Simulation summary

Formula, Symmetry, Functional, Result
lanthanum scandium phosphide (LaScP2), P4/mmm, DFT (PBEsol), unit-cell volume 91.04 Å³; number of atoms in the cell 4
strontium zinc fluoride (SrZnF4), I4_1/a, PET-MAD-S 1.6+D3(BJ) (machine-learned potential), cell volume (24 atoms) 341.2 Å³
MgO, R3m, DFT-LDA, cell volume V (hexagonal axes) 207.2 Å³; number of atoms in the cell 18; volume per atom 11.51 Å³
ruthenium germanide (RuGe), Pm-3m, rev-vdW-DF2, unit cell volume (Z = 1) 28.27 Å³
Be2Hg3SSe4, R3m, BEEF-vdW, "unit cell volume (hexagonal axes, Z = 3) 742.4 Å³"
indium orthoniobate, Cc, HSE06 hybrid DFT, unit cell volume 584.5 Å³; number of formula units Z 8
PtAu2In intermetallic, I-4m2, HSEsol+SOC, cell volume 135.0 Å³; number of atoms in the cell 8; volume per atom 16.87 Å³
calomel (mercury monochloride), -, r2SCAN meta-GGA, conventional cell volume 225.8 Å³; number of atoms in the cell 8